First-principles data

According to r²SCAN + spin-orbit coupling, mobile electrons in Bi₂TiO₅ (space group Cmc2₁) has a Seebeck coefficient at 600 K and a carrier concentration of 1e+18 cm⁻³ of -552 μV/K, a Seebeck coefficient at 600 K and a carrier concentration of 1e+19 cm⁻³ of -356 μV/K, a Seebeck coefficient at 600 K and a carrier concentration of 1e+20 cm⁻³ of -174 μV/K and a Seebeck coefficient at 600 K and a carrier concentration of 1e+21 cm⁻³ of -47 μV/K.

At the GGA-PBEsol level, MnCoFe₂ (space group P4/mmm) (+0.75% uniaxial strain along [001]) shows a DOS near E_F (about ±0.2 eV) of 1.138 states/eV per atom, a mean magnitude of the group velocity on the Fermi surface of 2.106 10⁵ m/s, a spin polarisation in the vicinity of the Fermi level of 5.42 %, a maximum local spin moment of 2.273 Bohr magnetons, a magnetocrystalline anisotropy K per atom (K > 0 for an easy axis) of 0.017 meV atom⁻¹ and a magnetocrystalline anisotropy energy density (positive for an easy axis) of 0.259 MJ/m³.

At the r²SCAN + spin-orbit coupling level, PtSi₃As₂ (space group P1) (remark: The undoped crystal's own electrons and holes change the coefficient by 10 μV/K or more up to 10¹⁸ per cm³ at 600 K and up to 10¹⁹ at 900 K, and the second set's often at heavier doping and lower temperature too. Those values, of which some even have their sign reversed, hang on the gap, and on giving electrons and holes the same relaxation time. r2SCAN usually makes a gap too narrow. HSE06 gives these bands a gap of 0.76 eV) shows an intrinsic Seebeck coefficient at 300 K with DOS scattering of -579 μV/K, an intrinsic Seebeck coefficient at 600 K with DOS scattering of -357 μV/K and an intrinsic Seebeck coefficient at 900 K with DOS scattering of -251 μV/K.

At the r²SCAN with HSE06 band edges level, an Al-for-Mg substitution in antifluorite Mg₂Ge shows a donor level (+/0) above E_v of 0.50 eV and a donor level (+/0) below E_c of 0.01 eV.

According to HSE06+D3(BJ), CS₂ (space group P6₃/mmc) (at 1.5 GPa) has a calculated electronic band gap of 0.0 eV.

At the a dielectric-dependent hybrid + spin-orbit coupling level, β-Al1.25In0.5Ga0.25O3/β-Al0.5Ga1.5O3 on β-AlGaO3(010) (remark: this method failed a lab check: barrier for holes) shows a hole barrier from the first layer into the second layer of -0.223 eV.

At the r²SCAN level, Ti₆MnP₂ (space group P6̄2m) shows a shear modulus of elasticity of 85.9 GPa, an elastic modulus of 215 GPa, a Poisson's ratio (μ) of 0.25, a crystallographic density D_x of 4.98 g/cm^3, a hydrostatic bulk modulus of 139 GPa and a universal anisotropy index (5G_V/G_R + K_V/K_R − 6) of 0.23.

According to r²SCAN, Sc₂MgZr(100) (space group P4/mmm) (outermost layer half a plane of MgZr, subsurface 2 Sc) has a scalar surface stress ½ Tr f (positive if tensile) of 1.1 N/m.